Al3As2Sb [Cm] by SevenNet-0 (machine-learned potential) -> volume of the unit cell (24 atoms) 611.0 Å³, volume per atom 25.46 Å³
CaYIr₂Rh₂ [No. 44] by DFT (PBEsol) -> volume of the unit cell 208.0 Å³, number of atoms in the cell 12
LaSc₂NC₂ [No. 164] by HSE06 hybrid DFT -> volume of the unit cell 86.81 Å³, number of atoms in the cell 6
CsLaNi₄As₄ [No. 12] by MACE-MPA-0 (machine-learned potential) -> volume of the unit cell 395.2 Å³, number of formula units Z 2, volume per atom 19.76 Å³
Hf3Zr3N8 [R3] by r²SCAN+rVV10 -> volume of the unit cell (hexagonal axes) 455.3 Å³, number of atoms in the cell 42
SiGe₃ [No. 115] by WC -> volume of the unit cell 90.28 Å³, number of formula units Z 1, volume per atom 22.57 Å³
PbSn₄O₁₀ [No. 136] by r²SCAN+rVV10 -> volume of the unit cell (30 atoms) 370.8 Å³
AuAlS2 [C2/c] by r2SCAN meta-GGA -> volume of the unit cell (Z = 4) 303.3 Å³
Fe₂Nb₄O₁₃ [No. 2] by r²SCAN+U+rVV10 -> volume of the unit cell (38 atoms) 427.5 Å³
RuPd2Ni3Si3 [Amm2] by SevenNet-l3i5 (machine-learned potential) -> volume of the unit cell 227.0 Å³, number of atoms in the cell 18, volume per atom 12.61 Å³
P₄O₂S₆ [No. 15] by r²SCAN+D4 -> volume of the unit cell (Z = 4) 1074 Å³, volume per atom 22.38 Å³
BeS₂ [No. 66] by PET-OMat-S (machine-learned potential) -> volume of the unit cell (Z = 4) 252.7 Å³
ZrFeRu₄ [No. 216] by GAM -> volume of the unit cell (Z = 4) 380.7 Å³, volume per atom 15.86 Å³
CaSi2 [P4132] by r2SCAN meta-GGA -> volume of the unit cell (Z = 4) 257.2 Å³
Cu₂NiIn [No. 99] by r2SCAN meta-GGA -> volume of the unit cell 53.72 Å³, number of formula units Z 1, volume per atom 13.43 Å³
HfNb2C3 [P-3m1] by r2SCAN meta-GGA -> volume of the unit cell 69.80 Å³, number of atoms in the cell 6
W₂Al [No. 140] by r2SCAN meta-GGA -> volume of the unit cell (12 atoms) 183.2 Å³
MnF₃ (manganese trifluoride) [No. 221] by r2SCAN meta-GGA -> volume of the unit cell (8 atoms) 112.0 Å³
Ti₈BiSb₂ [No. 12] by r2SCAN meta-GGA -> volume of the unit cell 415.6 Å³, number of formula units Z 2
Ta₃In [No. 123] by HISS+SOC -> volume of the unit cell (Z = 1) 74.19 Å³
KLiS₂O₇ [No. 1] by r2SCAN meta-GGA -> volume of the unit cell 163.7 Å³, number of formula units Z 1
PbGe [I-4m2] by DFT (PBEsol) -> volume of the unit cell (4 atoms) 99.76 Å³
GaAl2BSb4 [Amm2] by DFT (PBEsol) -> volume of the unit cell (Z = 2) 417.9 Å³
LiPa₃O₈ [No. 221] by r2SCAN meta-GGA -> volume of the unit cell 150.6 Å³, number of atoms in the cell 12